Computed values

1. EuPb₃ (Pm3̄m, cubic): r2SCAN meta-GGA Eu 5d contribution to N(E_F) in states per eV per Eu atom 0.24, Eu 4f contribution to N(E_F) in states per eV per Eu atom 0.13, Pb 6s contribution to N(E_F) in states per eV per Pb atom 0.021, Pb 6p contribution to N(E_F) in states per eV per Pb atom 0.20
2. Co₃Pt (Cmmm, orthorhombic): r2SCAN meta-GGA Co 3d contribution to N(E_F) in states per eV per Co atom 0.74, Pt 5d contribution to N(E_F) in states per eV per Pt atom 0.30
3. BaMgPt₂Ga (I4̄m2, tetragonal): r2SCAN meta-GGA Ba 5d contribution to N(E_F) in states per eV per Ba atom 0.49, Pt 5d contribution to N(E_F) in states per eV per Pt atom 0.24, Ga 4s contribution to N(E_F) in states per eV per Ga atom 0.079, Ga 4p contribution to N(E_F) in states per eV per Ga atom 0.64
4. Sc₁₁Ag₄In₉ (Cmmm, orthorhombic): r2SCAN meta-GGA Sc 3d contribution to N(E_F) in states per eV per Sc atom 0.90, Ag 4d contribution to N(E_F) in states per eV per Ag atom 0.069, In 5s contribution to N(E_F) in states per eV per In atom 0.030, In 5p contribution to N(E_F) in states per eV per In atom 0.24